Simulation summary

According to DFT-r2SCAN, Na3Ge3TaSi2O14 (P1) has a density of 4.51 g/cm³, an energy above competing phases of 40 meV/atom and a cohesive energy of 5.51 eV/atom.
At the DFT-r2SCAN level, In6Ga3Sn (R32) shows a density of 6.78 g/cm³.
At the DFT-r2SCAN level, NaGdO2 (R-3m) shows a density of 6.15 g/cm³, an energy above competing phases of 21 meV/atom and a cohesive energy of 5.63 eV/atom.
At the r²SCAN+U level, SrFeSi2O6 (P-1) shows a density of 3.90 g/cm³ and an energy above competing phases of 50 meV/atom.
According to r²SCAN+rVV10, melt-quenched amorphous Si0.6Al0.23Ca0.17O0.54N0.78 (remark: a learned potential made the glass) has a density of 2.95 g/cm³.
At the DFT-r2SCAN level, BaZnSbF (P4/nmm) shows a density of 5.89 g/cm³, an energy above competing phases of -21 meV/atom and a cohesive energy of 3.74 eV/atom.
According to r²SCAN+rVV10, amorphous Nb66Si21Hf13 oxide (remark: a learned potential made the glass) has a density of 4.287 g/cm³, a Young's modulus of 64.413 GPa, a mean coordination of the cations of 5.220, a mean bond length of 1.913 Å and a formation energy of -2.954 eV/atom.
At the DFT-r2SCAN level, Ru2MnAl (Fm-3m) shows a density of 8.97 g/cm³, an energy above competing phases of -40 meV/atom, a cohesive energy of 5.34 eV/atom and a states at Fermi level of 0.41 per eV per atom.
According to DFT-r2SCAN, Y3CCl3 (I4_132) has a density of 4.24 g/cm³, an energy above competing phases of -3 meV/atom, a cohesive energy of 5.24 eV/atom and a states at Fermi level of 0.27 per eV per atom.
According to DFT-r2SCAN, LaBiHf2O7 (Cc) has a density of 8.54 g/cm³, an energy above competing phases of -3 meV/atom and a cohesive energy of 6.78 eV/atom.
Experimentally, In2O3 (Ia-3) has a density of 7.17 g/cm³ (cubic bixbyite, 298 K) and a cohesive energy of 4.46 eV per atom (heats of formation). According to r²SCAN+rVV10, c-diindium trioxide has a density of 7.10 g/cm³, an energy above competing phases of -530 meV/atom and a cohesive energy of 4.68 eV/atom.
At the r²SCAN+rVV10 level, Ag2BeSiSe4 (I-4) shows a density of 5.36 g/cm³, an energy above competing phases of 19 meV/atom and a cohesive energy of 3.70 eV/atom.
At the r²SCAN+U level, Fe2WO6 (Cc) shows a density of 6.08 g/cm³ and an energy above competing phases of 52 meV/atom.
At the r²SCAN+rVV10 level, melt-quenched amorphous Si0.73Ba0.27O1.46N0.18 (remark: a learned potential made the glass) shows a density of 3.500 g/cm³, a Young's modulus of 64.122 GPa, a mean coordination of the cations of 4.928, a mean bond length of 2.136 Å and a formation energy of -2.876 eV/atom.
At the DFT-r2SCAN level, SrCaAgF5 (Pmmn) shows a density of 4.71 g/cm³, an energy above competing phases of 25 meV/atom and a cohesive energy of 4.84 eV/atom.
At the DFT-r2SCAN level, Cd4SeS3 (Pmn2_1) shows a density of 4.95 g/cm³, an energy above competing phases of 2 meV/atom and a cohesive energy of 2.76 eV/atom.